DFT results

formula & space group & functional & remark & total magnetic moment [μB per formula unit] \\
\hline
CoAl2 & P-3m1, No. 164 & LDA & - & 0.21 \\
LiSr2Nd6Al3O16 & P4/mmm & r²SCAN & 4f moments left out & 0.00 \\
NbV3O10 & P4/n, No. 85 & r2SCAN+U & - & 0.00 \\
DyCu5Ga7 & Imm2, No. 44 & r²SCAN & 4f moments left out & 0.00 \\
CsKFe2Br8 & P-1, No. 2 & r2SCAN+U+rVV10 & - & 0.00 \\
CsHgBr3 & C2/c, No. 15 & r2SCAN+rVV10 & - & 0.00 \\
monocalcium ferrite (CaFe2O4) & Cc, No. 9 & PBE & - & 0.00 \\
TiNbCo4 & F-43m, No. 216 & PBEsol & doubtful & 0.43 \\
NiCoAl2 & R3m, No. 160 & r²SCAN & another spin order may be lower & 1.92 \\
HfCo2Ga & Fm-3m, No. 225 & PBEsol & other calculations of this phase find no net moment & 0.99 \\
Mo5WCo2 & P-4m2, No. 115 & r²SCAN & another spin order may be lower & 4.40 \\
Ba2Sr2CuAsS3 & P63/mmc, No. 194 & r²SCAN & - & 0.00 \\
CoZrO4 & P2/c, No. 13 & r²SCAN & - & 0.00 \\
Mn4Co8ZnIn3 & Pm-3m, No. 221 & HSE06 & another spin order may be lower & 28.25 \\
Ti2MoCo6Al3 & P4/mmm & PBEsol & doubtful; another spin order may be lower & 1.60 \\
SrCeCu2Ge2 & P-3m1 & r²SCAN & the magnetic order is undecided & 0.00 \\
BaInO & Pmma, No. 51 & r²SCAN & - & 0.00 \\
HfVS3Se & P3m1 & LDA & another spin order may be lower & 1.05 \\
Cs(BF4)F2 & I-4m2, No. 119 & r²SCAN & - & 0.00 \\
Cs2AgCrCl6 & P-3m1, No. 164 & r2SCAN+U+rVV10 & - & 0.00 \\
FeRhF6 & R-3, No. 148 & LDA & - & 4.96 \\
Ba3Y2O6 & I4/mmm, No. 139 & r²SCAN & - & 0.00 \\
TlBa2BiS4 & Cmmm, No. 65 & r2SCAN+rVV10 & - & 0.00 \\
Sc4CuIn3 & Im-3m & PBE & - & 0.00 \\